compound, symmetry, case, method, remark, result
RhGeTe3, R-3, "Ge vacancy, in the growth that favours it most", r²SCAN+rVV10 with HSE06 band edges, further charges may be stable, formation energy at the VBM for charge state -2 1.21 eV
Ca4BiSbO, I4mm, 300 K, r²SCAN+rVV10, -, κph ∥ a 2.5 W/(m K); κL along b 2.5 W/(m K); lattice thermal conductivity along [001] 1.5 W/(m K)
Ni3Ga2Te2, R-3m, -, r²SCAN, -, total magnetic moment per atom 0.00 μ_B/atom
ZrTaV2Ge2, P4mm, -, HSE, -, density of states N(E) averaged over approximately EF ± 0.2 eV 0.280 states/eV per atom